DFT results

Q: What does B3LYP give for YbP in Fm-3m (remark: in its own antiferromagnetic order)?
A: The magnetic moment is 0.00 μB/formula unit.

Q: What does DFT (PBE) give for the iron cobalt telluride FeCoTe2 in Imm2 (remark: another spin order may be lower)?
A: The magnetic moment is 1.51 μB/formula unit.

Q: What does DFT (PBE) give for the erbium tungsten boride ErWB2 in Pnma (remark: 4f moments left out)?
A: The magnetic moment is 0.00 μB/formula unit.

Task: estimate the r2SCAN meta-GGA result for the sodium nickel iron oxide NaNiFeO3 in P3m1 (remark: the magnetic order is undecided).
Answer: magnetic moment 0.00 μB/formula unit

Q: What does r2SCAN meta-GGA give for orthorhombic Sc2W3O12?
A: The magnetic moment is 0.00 μB/formula unit.

Q: What does HSE12s give for the manganese rhodium phosphide MnRhP in P-62m (remark: other calculations of this phase find no net moment)?
A: The magnetic moment is 4.52 μB/formula unit.

Task: estimate the r2SCAN meta-GGA result for HfOsIr intermetallic in Pnma.
Answer: magnetic moment 0.00 μB/formula unit

Q: What does r2SCAN+rVV10 give for Rb2S5 in P212121?
A: The magnetic moment is 0.00 μB/formula unit.

Task: estimate the r2SCAN meta-GGA result for the silver telluride AgTe in Cmcm.
Answer: magnetic moment 0.00 μB/formula unit

Task: estimate the DFT (PBEsol) result for the calcium cobalt phosphide CaCo2P2 in I4/mmm.
Answer: magnetic moment 1.06 μB/formula unit

Q: What does r2SCAN meta-GGA give for CsGdPt4Ga2 intermetallic in P-6m2?
A: The magnetic moment is 0.00 μB/formula unit.

Task: estimate the r2SCAN meta-GGA result for LiAl(SO4)2 in P-4.
Answer: magnetic moment 0.00 μB/formula unit